Within MACE-MPA-0 (machine-learned potential), orthorhombic W3VSi8 (Cmmm, no. 65) is found to have a volume of the conventional unit cell (24 atoms) of 320.9 Å³.
Cu3Au-type TiPt3 was studied in PET-OMat-S (machine-learned potential), where its cell volume (4 atoms) equals 61.40 Å³ and its volume per atom equals 15.35 Å³.
CsAg3S2 (C2/m) was studied in PBEsol+D3(BJ), where its cell volume V (Z = 4) equals 528.1 Å³.
hexagonal potassium bismuthide (P63/mmc, no. 194) was studied in r2SCAN+rVV10, where its cell volume (Z = 2) equals 353.0 Å³.
hexagonal WS2O (P6/mmm, no. 191) was studied in SOGGA, where its cell volume (12 atoms) equals 269.7 Å³.
Within PBE, cubic RhTa3 (Pm-3m, no. 221) is found to have a unit-cell volume (4 atoms) of 69.02 Å³.
LaZn5 (P6/mmm) was studied in PBEsol, where its conventional cell volume equals 104.5 Å³, its number of formula units Z equals 1 and its volume per atom equals 17.42 Å³.
Within LDA, rhombohedral Na6PdSn2 (R-3m, no. 166) is found to have a unit-cell volume (hexagonal axes, Z = 3) of 690.1 Å³.
WReS2Te2 (P-6m2) was studied in PBE+D3(BJ), where its unit cell volume equals 119.5 Å³ and its number of atoms in the cell equals 6.
Within PBEsol, tetragonal Pb4SSe2Te (I-42m, no. 121) is found to have a cell volume (16 atoms) of 631.4 Å³.
monoclinic TiSnPt2S8 (C2/m, no. 12) was studied in GFN1-xTB (tight binding), where its unit cell volume (24 atoms) equals 456.3 Å³.
Within r2SCAN, monoclinic KTl3UO5 (Cm, no. 8) is found to have a conventional cell volume (Z = 2) of 393.4 Å³ and a volume per atom of 19.67 Å³.
Within LAK, orthorhombic barium disilicide (Pnma, no. 62) is found to have a cell volume of 350.2 Å³ and a number of atoms in the cell of 12.
Within PBE, Na3AlP2 (Ibam) is found to have a unit cell volume (Z = 4) of 548.4 Å³ and a volume per atom of 22.85 Å³.
Within r2SCAN, hexagonal Sc3B5Bi (P-6m2, no. 187) is found to have a unit cell volume of 237.4 Å³ and a number of formula units Z of 2.
Within optB86b-vdW, LiBiPoBr2 (R3m) is found to have a unit-cell volume (hexagonal axes) of 479.4 Å³ and a number of atoms in the cell of 15.